First-principles data

| formula | symmetry | method | result |
|---|---|---|---|
| Fe4Co3Mn | Im-3m | PET-OMat-S (machine-learned potential) | cell volume (Z = 2) 181.4 Å³; volume per atom 11.34 Å³ |
| RhRuScTe2Zr | P21/m | r2SCAN | cell volume V 228.4 Å³; number of atoms in the cell 12 |
| Mg2LiAlTe4 | I-42m | HSE06 | unit cell volume (Z = 2) 510.2 Å³ |
| Ag8Zr | I4/mmm | SevenNet-l3i5 (machine-learned potential) | unit-cell volume (Z = 2) 335.7 Å³ |
| CoCuNi2 | R-3m | PBEsol | unit cell volume (hexagonal axes) 127.2 Å³; number of formula units Z 3 |
| SrAgGe3 | I4mm | HISS | cell volume (Z = 2) 218.5 Å³; volume per atom 21.85 Å³ |
| Li2TiWO6 | Pmm2 | CHGNet 0.3.0 (machine-learned potential) | unit cell volume (10 atoms) 121.1 Å³ |
| CdFe8Mg3 | R3m | r2SCAN | volume of the conventional unit cell (hexagonal axes) 524.2 Å³; number of formula units Z 3 |
| Ga2Pd9Ta | P4/mmm | r2SCAN | unit cell volume (Z = 1) 178.3 Å³ |
| HP3-S2Si | - | PBEsol | volume of the unit cell (Z = 4) 259.8 Å³; volume per atom 21.65 Å³ |
| cubic BAs | F-43m | HSE06+D3 | conventional cell volume 105.4 Å³; number of atoms in the cell 8 |
| HfS8TiZr2 | I-42m | PBE | cell volume V 492.4 Å³; number of formula units Z 2 |
| Se4VW | Pmmn | r2SCAN+rVV10 | volume of the conventional unit cell (Z = 2) 246.8 Å³ |
| CrNb5W4 | P4/mmm | PBEsol | unit cell volume 161.1 Å³; number of atoms in the cell 10; volume per atom 16.11 Å³ |
| HfLaNaO4 | P4/nmm | r2SCAN | unit cell volume (14 atoms) 207.9 Å³ |
| MgHgZn2Te4 | I-42m | r2SCAN+rVV10 | unit cell volume 495.2 Å³; number of atoms in the cell 16 |